Calculated properties

r2SCAN+rVV10 run on phosphorus triiodide (space group P63) finished: magnetic moment = 0.0 μB/atom
r2SCAN meta-GGA run on MgCu2Be3 (space group P6/mmm) finished: magnetic moment = 0.0 μB/atom
r2SCAN+rVV10 run on NpPb2LiTe4 (space group P2/m) finished: magnetic moment = 0.5 μB/atom
r2SCAN meta-GGA run on Ru3Mn3V2 (space group R3m) finished: magnetic moment = 0.9 μB/atom